DFT results

r2SCAN+DMFT at 600 K run on BiIrO4 [P21/c, monoclinic] finished: relative DMFT spectral weight of the magnetic ions at the poorer gap edge (taken as 0 for no gap or a gap set by a wide band) = 0.00 %, electronic heat capacity coefficient by DMFT = 13.32 mJ/(mol K²)
PBEsol+DMFT at 600 K with a fixed double counting run on V6SnSb [Pm-3, cubic] finished: relative DMFT spectral weight of the magnetic ions at the poorer gap edge (taken as 0 for no gap or a gap set by a wide band) = 0.00 %, electronic heat capacity coefficient by DMFT = 24 mJ/(mol K²)